First-principles data

Q: What does PBE+D3 give for Pb3Si (P3m1)?
A: The cell volume is 147.1 Å³ and the number of formula units Z is 1.

Task: estimate the HSE06 result for KRhS2 (R-3m).
Answer: cell volume (hexagonal axes, 12 atoms) 279.2 Å³

Q: What does r2SCAN give for Ti4SiBi2 (I4/mcm)?
A: The cell volume (28 atoms) is 546.3 Å³.

Q: What does r2SCAN+rVV10 give for FeAl2Se4 (P-3m1)?
A: The cell volume is 162.4 Å³ and the number of atoms in the cell is 7.

Q: What does PBEsol give for Fe5RhPt2 (I4/mmm)?
A: The cell volume is 202.9 Å³ and the number of formula units Z is 2.

Task: estimate the LDA result for AgCd2AlTe4 (I-42m).
Answer: cell volume 493.9 Å³ and number of atoms in the cell 16

Task: estimate the optB88-vdW result for AuCuAl2 (P3m1).
Answer: cell volume (Z = 1) 63.36 Å³

Task: estimate the r2SCAN result for GdHO (Pnma).
Answer: cell volume 157.8 Å³ and number of formula units Z 4